Calculated properties

| Crystal | Symmetry | Case | Functional | Remark | Result |
|---|---|---|---|---|---|
| Bi2Ag4O5 | Pnna | free holes | r2SCAN + SOC | - | maximum PF/τ at room temperature 10 ×10¹⁰ W/(m K² s); maximum PF/τ at 600 K 13 ×10¹⁰ W/(m K² s); maximum PF/τ at 900 K 14 ×10¹⁰ W/(m K² s) |
| PtPa2 (130) | Fmmm | - | DFT-r2SCAN | - | specific surface energy 1.67 J m-2 |
| MgAg2SiSe4 | I-42m | - | r2SCAN+rVV10, harmonic | - | single-axis r.m.s. atomic displacement √⟨u²⟩ of Ag at T = 298 K (r2SCAN meta-GGA) 0.208 Å |
| VPbO3 | P4mm | - | HSE06, on the structure from r2SCAN+U, of the electrons alone, at long wavelengths | - | refractive index n (HSE06) 2.270; HSE06 birefringence 0.029 |
| C10H8Cl2N2OPb | C2 | - | r2SCAN+rVV10 | - | hole density-of-states effective mass 13 m0; effective density of states in the valence band at room temperature 1.1e+21 per cm³; E(VB) − E(VB−1) 0.10 eV |
| Mg3Sr4F14 | P-62m | - | DFT-HSE06 | - | calculated minimum direct band gap 9.26 eV; bandgap calculated with spin–orbit coupling (SOC) 9.23 eV |
| MgTe (10-10) [P63mc]/CsPbBr3 (010) [Pnma] | - | - | r2SCAN+rVV10 | - | work per unit area to separate the interface into two free surfaces 0.511 J m-2; minimum interfacial distance 2.56 Å; interface dipole potential 0.335 eV |
| Ti2VO5 | C2/c | (100) surface, ending in half a plane of VO over O | r2SCAN+U | - | outward relaxation of surface O atoms relative to the slab center -0.03 Å; outward relaxation of surface V atoms relative to the slab center -0.34 Å |
| Cd4Te3Se | Pmm2 | free holes | r2SCAN + SOC | The undoped crystal's own electrons and holes change the coefficient by 10 μV/K or more up to 10¹⁸ per cm³ at 900 K, and the second set's often at heavier doping and lower temperature too. Those values hang on the gap, and on giving electrons and holes the same relaxation time. r2SCAN usually makes a gap too narrow. HSE06 gives these bands a gap of 1.16 eV | Seebeck coefficient (1e+18 cm⁻³ doping, 300 K) 437 μV K⁻¹; Seebeck coefficient (1e+19 cm⁻³ doping, 300 K) 254 μV K⁻¹; Seebeck coefficient (1e+20 cm⁻³ doping, 300 K) 118 μV K⁻¹; Seebeck coefficient (1e+21 cm⁻³ doping, 300 K) 29 μV K⁻¹ |
| C22H20B2F8N4 | P-1 | - | r2SCAN+rVV10 | - | average Bader charge of C 0.19 e; average Bader charge of H 0.15 e; average Bader charge of B 2.51 e; average Bader charge of N -1.33 e; average Bader charge of F -0.87 e |
| melt-quenched amorphous Ta0.75Ti0.25O2.375 | - | - | r2SCAN with HSE06's shift | a learned potential made the glass | calculated optical band gap E_g from the Tauc plot 4.356 eV; index of refraction at 633 nm 2.172 |
| YbLa3O4Se3 | Amm2 | - | DFT-HSE06 | - | calculated minimum direct band gap 1.78 eV |
| Sc4Se3S | Pm-3m | - | PET-OMAD-S (machine-learned potential) | - | wavenumber of the lowest-lying optical phonon at the Brillouin zone centre (negative if imaginary) 71.38 cm^-1 |
| Cu4UScSi4 | Imma | - | DFT-PBEsol | - | mean bond length at the Sc site for 16-fold coordination 3.055 Å |
| Ir2YLaAs2 | Pmm2 | (2+2) SL | PET-MAD-S 1.6 (machine-learned potential) | - | formation energy from the elements -1.11 eV atom⁻¹ |
| beta-As2Te3 | R-3m | - | r2SCAN+D4 | - | interlayer sliding barrier 2.09 meV/Å² |
| SnGe4Te4Se | R3m | - | r2SCAN+rVV10 | - | incompressibility 38 GPa |
| Ba4PtTi2O10 | Cmce | Pt vacancy | r2SCAN with HSE06 band edges | further charges may be stable | no. of unpaired e⁻ (charge +2) 0.00; no. of unpaired e⁻ (charge 0) 0.00; no. of unpaired e⁻ (charge -3) 1; no. of unpaired e⁻ (charge -4) 0.00 |
| SiO2 | C2221 | - | DFT-r2SCAN | - | powder SHG coefficient 0.14 pm/V; maximum SHG coefficient d for parallel pump and harmonic polarizations 0.19 pm/V; Miller's delta 0.093 pm/V |
| TiScSbO6 | P-31c | Ti_{Sc} defect | r2SCAN with HSE06 band edges | - | emission FWHM at room temperature for hole capture in charge state 0 0.59 eV |
| Y5SbS5 | C2/m | - | r2SCAN+rVV10 | - | incompressibility 73 GPa |
| P-3m1 La2O2S(0001) on Fm-3m GeTe(100), fit 2 | - | - | r2SCAN+rVV10 with HSE06 band edges | - | valence band offset ΔE_v (positive if lower in GeTe) -2.38 eV; conduction band offset ΔE_c (positive if lower in GeTe) 1.42 eV |
| Pu3RbCs2F12 | R-3m | - | DFT-r2SCAN | - | formation energy from the elements -3.65 eV atom⁻¹ |
| Li2NbVTe4 | P-6m2 | - | DFT-PBEsol | - | C13 33.29 GPa; C33 77.84 GPa; C44 35.44 GPa; Poisson's ratio ν_H in the Hill approximation 0.231; isotropic aggregate V_P 3.984 km s⁻¹; shear sound speed (polycrystalline) 2.358 km s⁻¹ |
| In2Ti4BN | P-3m1 | - | DFT-r2SCAN | - | interband ε_2 averaged over 800–2500 nm 31 |
| AlMn6Ti4Ge | P-3m1 | - | DFT-r2SCAN | - | DOS at the Fermi level 0.85 per eV per atom |
| Ag2La2CaSrTe6 | Pm | - | DFT-r2SCAN | - | directionally averaged hole effective mass (harmonic mean) 0.471 m0; Voigt–Reuss–Hill shear modulus 19.58 GPa; isotropic Young's modulus in the Voigt–Reuss–Hill (VRH) scheme 50.15 GPa; enthalpy of mixing ΔH_mix from the P21/m end members CaLaAgTe3 and SrLaAgTe3 2.695 meV per atom; Poisson's ratio ν_H in the Hill approximation 0.280; isotropic aggregate V_P 3.319 km s⁻¹ |
| MgSrBaAsP | Cmc21 | - | r2SCAN+rVV10 | - | V_zz(Ba) 10.8 ×10²¹ V/m²; Ba-site field-gradient asymmetry parameter 0.63; modulus of the barium nuclear quadrupole coupling e²Qq/h 61.4 MHz; position of the highest-frequency peak in the barium NQR spectrum 32.7 MHz; V_zz(Sr) 4.34 ×10²¹ V/m²; Sr-site field-gradient asymmetry parameter 0.32 |
| GaInS3 | Cmc21 | -1.5% biaxial strain parallel to (010) | r2SCAN+D3(BJ) | - | longest Ga–neighbour distance in the first coordination sphere 2.332 Å; out-of-plane strain ε_⊥ for the (010) orientation 1.217 % |
| LiP5 | Pna21 | - | r2SCAN + SOC | - | n_i(900 K) 2e+16 per cm³ |
| SnIn2Se4 | C2/m | - | r2SCAN+rVV10 | - | calculated band gap 0.00 eV |
| C6N4 | P21/c | H_{i} defect | r2SCAN+rVV10, against HSE06's band edges | - | ionisation energy of the defect's deepest level with respect to the closer band edge 0.81 eV; defect donor level below the conduction band edge 0.81 eV; acceptor ionization energy 2.95 eV; formation energy of H_i⁺ at the VBM -1.18 eV |